Computed values

At the r²SCAN level, Ca2S4Ti (Cmmm) shows a magnetic moment of 0.00 μB per formula unit.
According to r²SCAN, CdCoTe2 (R3m) (remark: not the ground state) has a net moment per formula unit of 2.49 μB.
According to GGA-PBE, Cl4CuGa (P-42c) has a total spin moment of 0.00 μB per formula unit.
According to GGA-PBE, CoGe2Ta7 (Cmc21) has a total magnetic moment per formula unit of 0.00 μB.